{"compound": "LaCuTeS", "space_group": "R-3m", "method": "r²SCAN+rVV10", "occupied Te 5s band centre relative to the VBM [eV]": -11.43, "Te 5p orbital occupancy per atom": 4.7, "occupied Te 5p band centre relative to the VBM [eV]": -3.11, "S 3p orbital occupancy per atom": 4.6, "occupied S 3p band centre relative to the VBM [eV]": -2.95}
{"compound": "In2TeSe2", "space_group": "C2/m", "method": "r²SCAN+rVV10", "occupied Te 5p band centre relative to the VBM [eV]": -2.27, "Se 4p orbital occupancy per atom": 4.5, "occupied Se 4p band centre relative to the VBM [eV]": -2.68}
{"compound": "As₂SeS₂", "space_group": "R-3m", "method": "r²SCAN+rVV10", "occupied S 3p band centre relative to the VBM [eV]": -3.22}
{"compound": "MnIn2Se3S", "space_group": "P1", "method": "r²SCAN+rVV10", "occupied Se 4p band centre relative to the VBM [eV]": -2.30, "S 3p orbital occupancy per atom": 4.8, "occupied S 3p band centre relative to the VBM [eV]": -2.65}
{"compound": "K₃In₂As₃", "space_group": "Cmce", "method": "r²SCAN+rVV10", "occupied As 4s band centre relative to the VBM [eV]": -9.69, "As 4p orbital occupancy per atom": 4.1, "occupied As 4p band centre relative to the VBM [eV]": -1.58}
{"compound": "RbInGeTe₃", "space_group": "Cmcm", "method": "r²SCAN+rVV10", "occupied Ge 4s band centre relative to the VBM [eV]": -6.76, "Ge 4p orbital occupancy per atom": 2.0, "Te 5s orbital occupancy per atom": 1.8, "occupied Te 5s band centre relative to the VBM [eV]": -10.76, "Te 5p orbital occupancy per atom": 4.5, "occupied Te 5p band centre relative to the VBM [eV]": -2.18}
{"compound": "SrGdAgS₃", "space_group": "C2/m", "method": "r²SCAN", "occupied S 3p band centre relative to the VBM [eV]": -2.61}
{"compound": "LiPbVCl₆", "space_group": "P312", "method": "r²SCAN+U", "occupied Cl 3p band centre relative to the VBM [eV]": -2.25}
{"compound": "TlBiPo₂", "space_group": "R-3m", "method": "r²SCAN+rVV10", "occupied Bi 6p band centre relative to the VBM [eV]": -3.21, "Po 6p orbital occupancy per atom": 4.2, "occupied Po 6p band centre relative to the VBM [eV]": -2.20}
{"compound": "Ac₂Te₂S", "space_group": "Cmc2₁", "method": "r²SCAN+rVV10", "occupied Te 5p band centre relative to the VBM [eV]": -1.39, "S 3p orbital occupancy per atom": 4.6, "occupied S 3p band centre relative to the VBM [eV]": -2.07}
{"compound": "Tl₃Tb₂HoS₆", "space_group": "C2/m", "method": "r²SCAN+rVV10", "occupied S 3p band centre relative to the VBM [eV]": -2.62}
{"compound": "Cu₃In₂GaSe₆", "space_group": "C2", "method": "r²SCAN", "occupied Ga 4s band centre relative to the VBM [eV]": -7.78, "Ga 4p orbital occupancy per atom": 1.7, "Se 4p orbital occupancy per atom": 4.6, "occupied Se 4p band centre relative to the VBM [eV]": -3.74}